First-principles data

compound & space group & theory & conventional cell volume [Å³] & number of atoms in the cell \\
\hline
Zr$_{3}$Ti$_{3}$N & P1 & BEEF-vdW & 126.7 & 7 \\
InGaBAs3 & P3m1 & GGA-PBEsol & 128.4 & 6 \\